| formula | symmetry | functional | remark | result |
|---|---|---|---|---|
| CoNiTe4 | P-3m1 | MACE-MPA-0 (machine-learned potential) | - | cell volume V 140.5 Å³; number of atoms in the cell 6 |
| orthorhombic Cd1 Nb1 O6 V1 | Amm2, #38 | HSE06 | - | unit-cell volume (18 atoms) 336.2 Å³ |
| LaO(OH) | P21/m | r2SCAN | - | cell volume V 107.5 Å³; number of formula units Z 2; volume per atom 13.44 Å³ |
| SnSi3Ge4 | P-43m | r2SCAN | - | unit cell volume 184.5 Å³; number of atoms in the cell 8 |
| monoclinic Ir1 Sn1 Te1 | P21/c, #14 | PBEsol | - | volume of the conventional unit cell 267.0 Å³; number of formula units Z 4; volume per atom 22.25 Å³ |
| CdHgZn2S4 | P3m1 | PBE | - | volume of the conventional unit cell 186.1 Å³; number of formula units Z 1; volume per atom 23.26 Å³ |
| cubic Lu2 Ni2 O7 | Fd-3m, #227 | PBEsol | - | cell volume V 903.8 Å³; number of atoms in the cell 88 |
| orthorhombic Mo2 Te8 Ti1 W1 | Imm2, #44 | r2SCAN+rVV10 | - | volume of the unit cell 627.3 Å³; number of atoms in the cell 24 |
| tetragonal Cu2 Rh1 Ti1 | P4/mmm, #123 | HSE06 | - | volume of the conventional unit cell (4 atoms) 52.66 Å³ |
| cubic Cu3 Li1 S4 Ti1 | P-43m, #215 | r2SCAN | - | cell volume 164.1 Å³; number of formula units Z 1; volume per atom 18.23 Å³ |
| Ta4GeSn3 | Cmmm | r2SCAN | - | unit cell volume 304.6 Å³; number of formula units Z 2; volume per atom 19.03 Å³ |
| trigonal Bi1 Hg2 I1 | P3m1, #156 | PBEsol | - | cell volume 134.8 Å³; number of formula units Z 1; volume per atom 33.70 Å³ |
| cubic Mo1 Ti1 | Pm-3m, #221 | PET-OMat-S (machine-learned potential) | - | conventional cell volume 31.56 Å³; number of formula units Z 1 |
| orthorhombic Be3 S1 Se3 Zn1 | Pmn21, #31 | r2SCAN+rVV10 | - | volume of the unit cell 281.1 Å³; number of atoms in the cell 16 |
| tetragonal Bi2 O1 S2 | P4/nmm, #129 | r2SCAN+D4 | - | cell volume 217.5 Å³; number of formula units Z 2 |
| rock salt BaTe | Fm-3m, #225 | r2SCAN | - | volume of the conventional unit cell (Z = 4) 354.3 Å³ |
| tetragonal Ca1 Na1 P1 | P4/nmm, #129 | r2SCAN | - | unit cell volume (Z = 2) 137.3 Å³ |
| orthorhombic B4 Mo1 Th1 | Cmmm, #65 | PBE | - | unit cell volume 272.6 Å³; number of formula units Z 4; volume per atom 11.36 Å³ |
| trigonal Cu1 H3 Rh2 | P-3m1, #164 | r2SCAN | - | volume of the unit cell 47.28 Å³; number of atoms in the cell 6 |
| tetragonal Ag1 Cd1 Ti1 Zn1 | P4mm, #99 | GAM | - | cell volume V (4 atoms) 72.72 Å³; volume per atom 18.18 Å³ |
| tetragonal Fe1 Rh7 | I4/mmm, #139 | HSEsol | doubtful | unit-cell volume 210.8 Å³; number of formula units Z 2 |
| tistarite (Ti2O3) | - | PBE | - | conventional cell volume (hexagonal axes) 315.8 Å³; number of atoms in the cell 30 |
| Se | P3121 | PBE+D3(BJ) | - | cell volume 72.59 Å³; number of atoms in the cell 3; volume per atom 24.20 Å³ |
| monoclinic Al2 As5 Ga4 In2 N3 | Pm, #6 | r2SCAN | - | cell volume V 301.6 Å³; number of formula units Z 1; volume per atom 18.85 Å³ |